Compound & Space group & System & Theory & Remark & Enthalpy of formation [eV per atom] & experiment \\
\hline
CdHg2In3Sb3S3 & Cm, #8 & - & r²SCAN & - & -0.3 & - \\
CuSn & P2_1/m, #11 & - & HSE & - & 0.0 & - \\
Sc3Cu & Immm, #71 & - & r²SCAN & - & -0.1 & - \\
MgZn2F6 & P-31m, #162 & - & r²SCAN & - & -3.0 & - \\
Y3MnAu5 & R-3, #148 & - & r²SCAN & - & -0.8 & - \\
Mg2IrCu & P4/mmm & - & r²SCAN & - & -0.2 & - \\
TiNbCo6 & P4/mmm, #123 & - & GGA-PBEsol & - & -0.2 & - \\
HfZr2Zn3 & I4/mmm & - & r²SCAN & - & -0.3 & - \\
Zn7S6Te & Imm2 & - & r²SCAN & - & -0.9 & - \\
Nb4C2SbAs & P-6m2 & - & r²SCAN & - & -0.6 & - \\
Ti2MoGe6 & C222 & - & r²SCAN & - & -0.3 & - \\
SrNi2In & Pmma, #51 & - & r²SCAN & - & -0.2 & - \\
TbAg(C2O4)(SO4)·H2O & C2/m & - & r2SCAN+rVV10 & - & -1.7 & - \\
Sc2Zr3Ru2 & C2/m, #12 & - & r²SCAN & - & -0.4 & - \\
Ca6AgZn2 & Immm, #71 & - & r²SCAN & - & -0.2 & - \\
RuRh2 & C2/m, #12 & - & r²SCAN & - & 0.0 & - \\
Mn3Sn & Pm-3n, #223 & - & r²SCAN & - & 0.0 & - \\
LaYIr2As2 & Pmm2, #25 & periodic 2/2 multilayer & MS0 & - & -1.0 & - \\
MgBeSe2 & Cm, #8 & - & r²SCAN & - & -1.1 & - \\
GaC3N5 & P1, #1 & - & r2SCAN+rVV10 & - & 0.0 & - \\
SrZnIn2Sn & I4mm, #107 & - & DFT-LDA & doubtful: it includes the strain energy of another functional's geometry & -0.4 & - \\
Ti2PdPtZn2In2 & P-4m2 & - & r²SCAN & - & -0.4 & - \\
Sc5GeTa18S36 & P321, #150 & - & r2SCAN+rVV10 & - & -1.5 & - \\
alpha-CuN3 & - & - & optB88-vdW & - & 0.5 & formation enthalpy 66.7 kcal/mol (298 K) \\
chalcopyrite CuAlSe2 & - & - & HSE & - & -0.8 & - \\
La12Ni6Al & Im-3, #204 & - & r²SCAN & - & -0.3 & - \\
Zr3N & R-3c, #167 & - & GGA-PBEsol & - & -1.0 & - \\
Nb5CrMn4 & P4/mmm, #123 & - & r²SCAN & - & 0.1 & - \\
V5S6 & P-31c & - & r²SCAN & - & -1.3 & - \\
Pb0.933Ag0.067Se & Fm-3m, #225 & random solid solution & r2SCAN+rVV10 & - & -0.6 & - \\
TiAg2Pt & P4/mmm, #123 & - & r2SCAN-L & doubtful: it includes the strain energy of another functional's geometry & -0.1 & - \\
YHf2Al4 & I4/mmm & - & MACE-MPA-0 (machine-learned potential) & - & -0.4 & - \\